DFT results

crystal	symmetry	method	mean linear thermal expansion at 300 K by r2SCAN [10⁻⁶/K]	mean linear thermal expansion from 300 to 1000 K by r2SCAN [10⁻⁶/K]	mean Grüneisen parameter at 300 K by r2SCAN	thermal pressure coefficient at 300 K by r2SCAN [MPa/K]
Ba2Bi2O2Te3	C2/m	r²SCAN+rVV10, quasi-harmonic to first order	15.4	15.7	1.25	1.62